Simulation summary

1. orthorhombic NbTiB<sub>3</sub> (Cmcm, No. 63): r2SCAN meta-GGA states at the Fermi level per eV per atom of its element (Ti 3d) 0.28, states at the Fermi level per eV per atom of its element (Nb 4d) 0.34, states at the Fermi level per eV per atom of its element (B 2p) 0.037
2. Er3Os (Pnma): r2SCAN meta-GGA states at the Fermi level per eV per atom of its element (Er 5d) 0.60, states at the Fermi level per eV per atom of its element (Os 5d) 0.24
3. hexagonal Co<sub>6</sub>CaP<sub>4</sub> (P-6m2, No. 187): r2SCAN meta-GGA states at the Fermi level per eV per atom of its element (Ca 3d) 0.14, states at the Fermi level per eV per atom of its element (Co 3d) 0.53, states at the Fermi level per eV per atom of its element (P 3p) 0.18
4. La2CuSi (Amm2): r2SCAN meta-GGA states at the Fermi level per eV per atom of its element (La 5d) 0.88, states at the Fermi level per eV per atom of its element (La 4f) 0.072, states at the Fermi level per eV per atom of its element (Cu 3d) 0.082, states at the Fermi level per eV per atom of its element (Si 3p) 0.26
5. tetragonal InY<sub>2</sub>Ge<sub>2</sub> (P4/mbm, No. 127): r2SCAN meta-GGA states at the Fermi level per eV per atom of its element (Y 4d) 0.57, states at the Fermi level per eV per atom of its element (In 5s) 0.23, states at the Fermi level per eV per atom of its element (In 5p) 0.22, states at the Fermi level per eV per atom of its element (Ge 4s) 0.061, states at the Fermi level per eV per atom of its element (Ge 4p) 0.21
6. tetragonal Sn<sub>5</sub>PdAs<sub>4</sub> (I4/mmm, No. 139): r2SCAN meta-GGA states at the Fermi level per eV per atom of its element (Pd 4d) 0.20, states at the Fermi level per eV per atom of its element (Sn 5s) 0.14, states at the Fermi level per eV per atom of its element (Sn 5p) 0.30, states at the Fermi level per eV per atom of its element (As 4s) 0.034, states at the Fermi level per eV per atom of its element (As 4p) 0.38
7. triclinic Ni<sub>5</sub>Li<sub>6</sub>O<sub>10</sub> (P-1, No. 2): r2SCAN+U states at the Fermi level per eV per atom of its element (Ni 3d) 0.23, states at the Fermi level per eV per atom of its element (O 2p) 0.27
8. orthorhombic IrTiP (Pnma, No. 62): r2SCAN meta-GGA states at the Fermi level per eV per atom of its element (Ti 3d) 0.34, states at the Fermi level per eV per atom of its element (Ir 5d) 0.18, states at the Fermi level per eV per atom of its element (P 3p) 0.041